Calculated properties

Task: estimate the BEEF-vdW result for tetragonal YBaSe2F (space group P4/mmm).
Answer: hole effective mass (harmonic mean over directions) 0.491 m₀, arithmetic mean of the Voigt and Reuss shear moduli 30.21 GPa, Hill-averaged Young's modulus 76.06 GPa, elastic tensor component C11 110.3 GPa and elastic tensor component C12 29.09 GPa

Q: What does mBJ give for orthorhombic Al4P3As (space group Amm2)?
A: The hole effective mass (harmonic mean over directions) is 0.403 m₀.